| compound | symmetry | case | functional | remark | result |
|---|---|---|---|---|---|
| Al2O3 | R-3c | interstitial S (S_i) diffusion, corundum, doubly positive | DFT (r2SCAN) | - | migration barrier in all three dimensions 2.35 eV |
| TiO2 | - | interstitial He (He_i) diffusion, anatase, net charge 0 | hybrid DFT (HSE06) | this method missed its lab check | migration energy for three-dimensional diffusion 0.18 eV |
| SiC | - | Bi–vacancy pair moving on the Si sublattice, 4H, doubly negative, unpaired electrons: 1 | RPA+ on r²SCAN's orbitals | The program warned of lost_moment; this method missed its lab check | activation energy for migration in the (0 0 1) plane 3.41 eV |
| MgO | - | interstitial Au (Au_i) diffusion, singly negative | DFT (r2SCAN) | this method missed its lab check | migration energy for three-dimensional diffusion 0.95 eV |
| AlN | - | interstitial Ar (Ar_i) diffusion, net charge 0 | hybrid DFT (HSE06) | r2SCAN's barrier changed by +0.46 eV from the smaller supercell to the larger, so it may not be converged in the cell's size | (0 0 1) in-plane migration barrier 1.48 eV |
| BAs | - | P migration by the interstitial mechanism, zinc-blende, charge -1 | RPA+ on HSE06's orbitals | HSE06's own value at that k-point differs by 0.33 eV from that with the cell's usual sampling, so the defect's levels disperse or its state differs; this method missed its lab check | migration energy for three-dimensional diffusion 1.65 eV |